Computed values

r²SCAN predicts that rhombohedral Ge2MnRh4 (R-3m) has a plasma energy ħω_p of 4.01 eV, an rms electron group velocity at EF of 5.39 ×10⁵ m/s, a figure of merit ρ0λ of 17.2 ×10⁻¹⁶ Ω m², a smallest principal plasma frequency of 2.49 eV, a largest principal plasma frequency of 4.58 eV and a ρλ along the most favorable axis of 13.4 ×10⁻¹⁶ Ω m².
r²SCAN gives monoclinic MnNi3 (C2/m) a plasma energy ħω_p of 5.83 eV, an rms electron group velocity at EF of 4.41 ×10⁵ m/s, a figure of merit ρ0λ of 8.34 ×10⁻¹⁶ Ω m², a smallest principal plasma frequency of 5.20 eV, a largest principal plasma frequency of 6.54 eV and a ρλ along the most favorable axis of 5.85 ×10⁻¹⁶ Ω m².
r²SCAN gives monoclinic CuP2Pd8 (C2/m) a plasma energy ħω_p of 4.06 eV, an rms electron group velocity at EF of 4.67 ×10⁵ m/s, a figure of merit ρ0λ of 15.1 ×10⁻¹⁶ Ω m², a smallest principal plasma frequency of 3.72 eV, a largest principal plasma frequency of 4.29 eV and a ρλ along the most favorable axis of 13.9 ×10⁻¹⁶ Ω m².
r²SCAN gives tetragonal AgAu4Ga3Y2 (P-4m2) a plasma energy ħω_p of 5.45 eV, an rms electron group velocity at EF of 6.87 ×10⁵ m/s, a figure of merit ρ0λ of 11.9 ×10⁻¹⁶ Ω m², a smallest principal plasma frequency of 4.48 eV, a largest principal plasma frequency of 5.87 eV and a ρλ along the most favorable axis of 10.1 ×10⁻¹⁶ Ω m².
r²SCAN predicts that tetragonal Au3Ca2Si4Zn (P-4m2) has a plasma energy ħω_p of 4.54 eV, an rms electron group velocity at EF of 7.63 ×10⁵ m/s, a figure of merit ρ0λ of 19.2 ×10⁻¹⁶ Ω m², a smallest principal plasma frequency of 3.40 eV, a largest principal plasma frequency of 5.02 eV and a ρλ along the most favorable axis of 16.4 ×10⁻¹⁶ Ω m².
r²SCAN predicts that tetragonal MoTa3 (P4/nmm) has a plasma energy ħω_p of 6.85 eV, an rms electron group velocity at EF of 5.39 ×10⁵ m/s, a figure of merit ρ0λ of 6.30 ×10⁻¹⁶ Ω m², a smallest principal plasma frequency of 5.27 eV, a largest principal plasma frequency of 7.51 eV and a ρλ along the most favorable axis of 5.18 ×10⁻¹⁶ Ω m².
r²SCAN predicts that hexagonal Ca3In (P6_3/mmc) has a plasma energy ħω_p of 1.53 eV, an rms electron group velocity at EF of 3.09 ×10⁵ m/s, a figure of merit ρ0λ of 68.6 ×10⁻¹⁶ Ω m², a smallest principal plasma frequency of 1.52 eV, a largest principal plasma frequency of 1.53 eV and a ρλ along the most favorable axis of 67.7 ×10⁻¹⁶ Ω m².
r²SCAN gives monoclinic Ca4GaRh (C2/c) a plasma energy ħω_p of 2.12 eV, an rms electron group velocity at EF of 3.70 ×10⁵ m/s, a figure of merit ρ0λ of 43.3 ×10⁻¹⁶ Ω m², a smallest principal plasma frequency of 1.87 eV, a largest principal plasma frequency of 2.37 eV and a ρλ along the most favorable axis of 35.8 ×10⁻¹⁶ Ω m².
r²SCAN predicts that monoclinic Al3Mg4 (C2/m) has a plasma energy ħω_p of 7.94 eV, an rms electron group velocity at EF of 11.2 ×10⁵ m/s, a figure of merit ρ0λ of 9.22 ×10⁻¹⁶ Ω m², a smallest principal plasma frequency of 7.15 eV, a largest principal plasma frequency of 8.59 eV and a ρλ along the most favorable axis of 8.15 ×10⁻¹⁶ Ω m².
r²SCAN predicts that orthorhombic Nb3TaZr (Cmcm) has a plasma energy ħω_p of 6.13 eV, an rms electron group velocity at EF of 4.14 ×10⁵ m/s, a figure of merit ρ0λ of 5.86 ×10⁻¹⁶ Ω m², a smallest principal plasma frequency of 4.89 eV, a largest principal plasma frequency of 6.70 eV and a ρλ along the most favorable axis of 4.90 ×10⁻¹⁶ Ω m².
r²SCAN gives orthorhombic Ge9Y2 (Pmmn) a plasma energy ħω_p of 3.98 eV, an rms electron group velocity at EF of 6.55 ×10⁵ m/s, a figure of merit ρ0λ of 21.9 ×10⁻¹⁶ Ω m², a smallest principal plasma frequency of 1.97 eV, a largest principal plasma frequency of 5.20 eV and a ρλ along the most favorable axis of 13.3 ×10⁻¹⁶ Ω m².
r²SCAN gives Zr3Co3Ge3H2 (P-62m) a plasma energy ħω_p of 1.19 eV, an rms electron group velocity at EF of 1.23 ×10⁵ m/s, a figure of merit ρ0λ of 46.1 ×10⁻¹⁶ Ω m², a smallest principal plasma frequency of 1.04 eV, a largest principal plasma frequency of 1.44 eV and a ρλ along the most favorable axis of 36.5 ×10⁻¹⁶ Ω m².